Calculated properties

Formula & Symmetry & Method & Result \\
\hline
Cu6ZnFe2Sn3S12 & I-4 & DFT-r2SCAN & unit-cell volume (48 atoms) 949.4 Å³ \\
AuPd2AgSn2 & P3m1 & PET-OMat-S (machine-learned potential) & unit cell volume 111.7 Å³; number of formula units Z 1 \\
Ti5Ge3 & P63/mcm & DFT-r2SCAN & cell volume V (16 atoms) 256.3 Å³ \\
Pt (platinum) & No. 225 & rev-vdW-DF2 & cell volume (4 atoms) 61.88 Å³ \\
Hg2Al3InSe8 & No. 5 & DFT-PBEsol & unit cell volume 726.7 Å³; number of formula units Z 2; volume per atom 25.95 Å³ \\
CaAgGe2 & No. 62 & DFT-r2SCAN & unit cell volume (Z = 4) 341.4 Å³; volume per atom 21.34 Å³ \\
LiMgPdSn & No. 111 & PET-OMat-S (machine-learned potential) & unit-cell volume (Z = 4) 279.6 Å³; volume per atom 17.48 Å³ \\
Na2ZnSnS4 & I-4 & DFT-r2SCAN & unit cell volume 393.1 Å³; number of formula units Z 2 \\
Ir3Sn7 & No. 229 & DFT-PBEsol & unit cell volume 826.7 Å³; number of atoms in the cell 40 \\
LiBaP & No. 187 & PET-MAD-S 1.6 (machine-learned potential) & unit cell volume (Z = 1) 76.20 Å³; volume per atom 25.40 Å³ \\
La2ScAg & I4/mmm & PET-OMat-S (machine-learned potential) & cell volume V 461.9 Å³; number of formula units Z 4 \\
BiFeVO5 & No. 2 & r2SCAN+U & conventional cell volume (16 atoms) 221.3 Å³; volume per atom 13.83 Å³ \\